Within DFT (r2SCAN), LaMg$_{5}$Ni$_{2}$ (Immm) is found to have an electric field gradient V$_{zz}$ at La of 10.0 ×10²¹ V/m², an asymmetry parameter of the electric field gradient at La of 0.17, a La NQCC (absolute value) of 50.0 MHz, a highest NQR transition frequency for La of 10.7 MHz, an electric field gradient V$_{zz}$ at Ni of -1.59 ×10²¹ V/m² and an asymmetry parameter of the electric field gradient at Ni of 0.56.
CrSeI (Cmcm) was studied in r²SCAN+rVV10, where its electric field gradient V$_{zz}$ at Cr equals 1.87 ×10²¹ V/m², its asymmetry parameter of the electric field gradient at Cr equals 0.55, its Cr NQCC (absolute value) equals 6.79 MHz, its highest NQR transition frequency for Cr equals 3.56 MHz, its electric field gradient V$_{zz}$ at Se equals -3.97 ×10²¹ V/m² and its asymmetry parameter of the electric field gradient at Se equals 0.92.
Within DFT (r2SCAN), Nb2V4Ga3C3 (C2/c) is found to have an electric field gradient V$_{zz}$ at Nb of 2.25 ×10²¹ V/m², an asymmetry parameter of the electric field gradient at Nb of 0.31, a Nb NQCC (absolute value) of 17.4 MHz and a highest NQR transition frequency for Nb of 2.88 MHz.
Ti2Ir5ZnB2 (P4/mbm) was studied in DFT (r2SCAN), where its electric field gradient V$_{zz}$ at Ti equals -3.48 ×10²¹ V/m², its asymmetry parameter of the electric field gradient at Ti equals 0.99, its Ti NQCC (absolute value) equals 20.8 MHz, its highest NQR transition frequency for Ti equals 3.99 MHz, its electric field gradient V$_{zz}$ at Zn equals 1.49 ×10²¹ V/m² and its asymmetry parameter of the electric field gradient at Zn equals 0.03.
Within DFT (r2SCAN), Zr$_{3}$MoRh$_{2}$ (P4/mmm) is found to have an electric field gradient V$_{zz}$ at Mo of 8.85 ×10²¹ V/m², an asymmetry parameter of the electric field gradient at Mo of 0.00, a Mo NQCC (absolute value) of 4.71 MHz, a highest NQR transition frequency for Mo of 1.41 MHz, an electric field gradient V$_{zz}$ at Rh of -5.97 ×10²¹ V/m² and an asymmetry parameter of the electric field gradient at Rh of 0.00.
phase III TlNO$_{3}$ was studied in DFT (r2SCAN), where its electric field gradient V$_{zz}$ at Tl equals 2.38 ×10²¹ V/m² and its asymmetry parameter of the electric field gradient at Tl equals 0.74.
GdI$_{4}$ (C2/m) was studied in r²SCAN+rVV10, where its electric field gradient V$_{zz}$ at Gd equals 0.74 ×10²¹ V/m², its asymmetry parameter of the electric field gradient at Gd equals 0.74, its Gd NQCC (absolute value) equals 22.9 MHz and its highest NQR transition frequency for Gd equals 12.4 MHz.
NaLiPdSe$_{2}$ (Cmc2$_{1}$) was studied in DFT (r2SCAN), where its electric field gradient V$_{zz}$ at Na equals -0.095 ×10²¹ V/m², its asymmetry parameter of the electric field gradient at Na equals 0.04, its Na NQCC (absolute value) equals 0.238 MHz, its highest NQR transition frequency for Na equals 0.119 MHz, its electric field gradient V$_{zz}$ at Li equals -0.086 ×10²¹ V/m² and its asymmetry parameter of the electric field gradient at Li equals 0.12.
VMnRu2 (P4/mmm) was studied in DFT (r2SCAN), where its electric field gradient V$_{zz}$ at V equals -0.68 ×10²¹ V/m², its asymmetry parameter of the electric field gradient at V equals 0.00, its V NQCC (absolute value) equals 0.850 MHz, its highest NQR transition frequency for V equals 0.182 MHz, its electric field gradient V$_{zz}$ at Mn equals -0.26 ×10²¹ V/m² and its asymmetry parameter of the electric field gradient at Mn equals 0.00.
La$_{4}$P$_{2}$Cl$_{3}$ (P$\bar{3}$m1) was studied in r²SCAN+rVV10, where its electric field gradient V$_{zz}$ at P equals 0.70 ×10²¹ V/m² and its asymmetry parameter of the electric field gradient at P equals 0.00.
ZnMo$_{2}$O$_{4}$ (Fd$\bar{3}$m) was studied in r²SCAN+U, where its electric field gradient V$_{zz}$ at Zn equals 1.12 ×10²¹ V/m², its asymmetry parameter of the electric field gradient at Zn equals 0.51, its Zn NQCC (absolute value) equals 3.31 MHz, its highest NQR transition frequency for Zn equals 0.950 MHz, its electric field gradient V$_{zz}$ at Mo equals 0.85 ×10²¹ V/m² and its asymmetry parameter of the electric field gradient at Mo equals 0.36.
Within r²SCAN+rVV10, ScI$_{2}$Cl (C2/m) is found to have an electric field gradient V$_{zz}$ at Sc of 0.67 ×10²¹ V/m², an asymmetry parameter of the electric field gradient at Sc of 0.46, a Sc NQCC (absolute value) of 3.56 MHz, a highest NQR transition frequency for Sc of 0.746 MHz, an electric field gradient V$_{zz}$ at I of -20.1 ×10²¹ V/m² and an asymmetry parameter of the electric field gradient at I of 0.19.
Within DFT (r2SCAN), ZrSnGe$_{2}$O$_{7}$ (C2) is found to have an electric field gradient V$_{zz}$ at Zr of -8.30 ×10²¹ V/m², an asymmetry parameter of the electric field gradient at Zr of 0.10, a Zr NQCC (absolute value) of 35.3 MHz, a highest NQR transition frequency for Zr of 10.6 MHz, an electric field gradient V$_{zz}$ at Sn of 15.6 ×10²¹ V/m² and an asymmetry parameter of the electric field gradient at Sn of 0.72.
YGaBr (P$\bar{3}$m1) was studied in r²SCAN+rVV10, where its electric field gradient V$_{zz}$ at Y equals 1.98 ×10²¹ V/m², its asymmetry parameter of the electric field gradient at Y equals 0.00, its electric field gradient V$_{zz}$ at Ga equals -1.43 ×10²¹ V/m², its asymmetry parameter of the electric field gradient at Ga equals 0.00, its Ga NQCC (absolute value) equals 5.91 MHz and its highest NQR transition frequency for Ga equals 2.96 MHz.
Fr$_{2}$KScBr$_{6}$ (Fm$\bar{3}$m) was studied in r²SCAN+rVV10, where its electric field gradient V$_{zz}$ at Fr equals 0.00 ×10²¹ V/m², its electric field gradient V$_{zz}$ at K equals 0.00 ×10²¹ V/m², its electric field gradient V$_{zz}$ at Sc equals 0.00 ×10²¹ V/m², its electric field gradient V$_{zz}$ at Br equals 10.5 ×10²¹ V/m², its asymmetry parameter of the electric field gradient at Br equals 0.00 and its Br NQCC (absolute value) equals 78.5 MHz.
TiTa$_{2}$Ir$_{3}$ (Cmmm) was studied in DFT (r2SCAN), where its electric field gradient V$_{zz}$ at Ti equals 0.75 ×10²¹ V/m², its asymmetry parameter of the electric field gradient at Ti equals 0.17, its Ti NQCC (absolute value) equals 4.46 MHz and its highest NQR transition frequency for Ti equals 0.953 MHz.
Sr$_{2}$Ag$_{9}$Zn$_{6}$ (P6/mmm) was studied in DFT (r2SCAN), where its electric field gradient V$_{zz}$ at Sr equals 4.54 ×10²¹ V/m², its asymmetry parameter of the electric field gradient at Sr equals 0.00, its Sr NQCC (absolute value) equals 33.5 MHz and its highest NQR transition frequency for Sr equals 5.58 MHz.
Rb$_{3}$Ho$_{2}$YS$_{6}$ (C2/m) was studied in r²SCAN+rVV10, where its electric field gradient V$_{zz}$ at Y equals 2.25 ×10²¹ V/m² and its asymmetry parameter of the electric field gradient at Y equals 0.00.
Bi$_{2}$GeS$_{4}$ (Pnma) was studied in r²SCAN+rVV10, where its electric field gradient V$_{zz}$ at Ge equals -11.6 ×10²¹ V/m², its asymmetry parameter of the electric field gradient at Ge equals 0.04, its Ge NQCC (absolute value) equals 54.9 MHz and its highest NQR transition frequency for Ge equals 9.14 MHz.
Within r²SCAN+rVV10, CuGaCr$_{4}$Te$_{8}$ (F$\bar{4}$3m) is found to have an electric field gradient V$_{zz}$ at Cu of 0.00 ×10²¹ V/m², an electric field gradient V$_{zz}$ at Ga of 0.00 ×10²¹ V/m², an electric field gradient V$_{zz}$ at Cr of -1.22 ×10²¹ V/m², an asymmetry parameter of the electric field gradient at Cr of 0.00, a Cr NQCC (absolute value) of 4.41 MHz and a highest NQR transition frequency for Cr of 2.20 MHz.
AgInS$_{2}$ (R$\bar{3}$m) was studied in DFT (r2SCAN), where its electric field gradient V$_{zz}$ at S equals -0.61 ×10²¹ V/m², its asymmetry parameter of the electric field gradient at S equals 0.00, its S NQCC (absolute value) equals 1.03 MHz and its highest NQR transition frequency for S equals 0.514 MHz.
Within DFT (r2SCAN), ScTiNi$_{2}$Sn$_{2}$ (R3m) is found to have an electric field gradient V$_{zz}$ at Sc of -0.50 ×10²¹ V/m², an asymmetry parameter of the electric field gradient at Sc of 0.00, a Sc NQCC (absolute value) of 2.68 MHz, a highest NQR transition frequency for Sc of 0.575 MHz, an electric field gradient V$_{zz}$ at Ti of 0.38 ×10²¹ V/m² and an asymmetry parameter of the electric field gradient at Ti of 0.00.
Within DFT (r2SCAN), Fe$_{7}$SnN$_{2}$ (P4/mmm) is found to have an electric field gradient V$_{zz}$ at Sn of 3.21 ×10²¹ V/m², an asymmetry parameter of the electric field gradient at Sn of 0.00, an electric field gradient V$_{zz}$ at N of -0.06 ×10²¹ V/m², an asymmetry parameter of the electric field gradient at N of 0.00, a N NQCC (absolute value) of 0.029 MHz and a highest NQR transition frequency for N of 0.022 MHz.
Within DFT (r2SCAN), Sc3Zn8Al (R3m) is found to have an electric field gradient V$_{zz}$ at Al of -0.54 ×10²¹ V/m², an asymmetry parameter of the electric field gradient at Al of 0.00, an Al NQCC (absolute value) of 1.90 MHz and a highest NQR transition frequency for Al of 0.571 MHz.
Zr4CrBi2 (I4/mcm) was studied in DFT (r2SCAN), where its electric field gradient V$_{zz}$ at Zr equals 2.81 ×10²¹ V/m², its asymmetry parameter of the electric field gradient at Zr equals 0.60, its Zr NQCC (absolute value) equals 12.0 MHz, its highest NQR transition frequency for Zr equals 3.39 MHz, its electric field gradient V$_{zz}$ at Cr equals -1.02 ×10²¹ V/m² and its asymmetry parameter of the electric field gradient at Cr equals 0.00.
Within r²SCAN+U, Mn$_{3}$Cr(PO$_{4}$)$_{6}$ (R3) is found to have an electric field gradient V$_{zz}$ at Cr of -0.29 ×10²¹ V/m², an asymmetry parameter of the electric field gradient at Cr of 0.00, a Cr NQCC (absolute value) of 1.04 MHz and a highest NQR transition frequency for Cr of 0.519 MHz.
Within r²SCAN+U, KTlNpCl$_{6}$ (P$\bar{3}$1c) is found to have an electric field gradient V$_{zz}$ at Cl of 5.49 ×10²¹ V/m², an asymmetry parameter of the electric field gradient at Cl of 0.43, a Cl NQCC (absolute value) of 10.8 MHz and a highest NQR transition frequency for Cl of 5.58 MHz.
Within DFT (r2SCAN), La$_{8}$CoNi$_{2}$Ir (P2/m) is found to have an electric field gradient V$_{zz}$ at Co of -5.90 ×10²¹ V/m², an asymmetry parameter of the electric field gradient at Co of 0.80, a Co NQCC (absolute value) of 59.9 MHz, a highest NQR transition frequency for Co of 12.0 MHz, an electric field gradient V$_{zz}$ at Ni of -7.99 ×10²¹ V/m² and an asymmetry parameter of the electric field gradient at Ni of 0.60.
Within DFT (r2SCAN), ThNi$_{2}$B$_{2}$C (I4/mmm) is found to have an electric field gradient V$_{zz}$ at C of -1.37 ×10²¹ V/m² and an asymmetry parameter of the electric field gradient at C of 0.00.
BaHfSb$_{2}$ (R$\bar{3}$m) was studied in r²SCAN+rVV10, where its electric field gradient V$_{zz}$ at Ba equals -3.20 ×10²¹ V/m², its asymmetry parameter of the electric field gradient at Ba equals 0.00, its Ba NQCC (absolute value) equals 18.3 MHz, its highest NQR transition frequency for Ba equals 9.14 MHz, its electric field gradient V$_{zz}$ at Hf equals -4.75 ×10²¹ V/m² and its asymmetry parameter of the electric field gradient at Hf equals 0.00.
TlSc2IO8 (Cmmm) was studied in DFT (r2SCAN), where its electric field gradient V$_{zz}$ at Tl equals -46.4 ×10²¹ V/m², its asymmetry parameter of the electric field gradient at Tl equals 0.86, its electric field gradient V$_{zz}$ at Sc equals -2.62 ×10²¹ V/m², its asymmetry parameter of the electric field gradient at Sc equals 0.38, its Sc NQCC (absolute value) equals 14.0 MHz and its highest NQR transition frequency for Sc equals 2.95 MHz.
Within r²SCAN+rVV10, La2CoZnSb (P4/mmm) is found to have an electric field gradient V$_{zz}$ at Sb of 1.31 ×10²¹ V/m², an asymmetry parameter of the electric field gradient at Sb of 0.00, a Sb NQCC (absolute value) of 17.2 MHz and a highest NQR transition frequency for Sb of 5.17 MHz.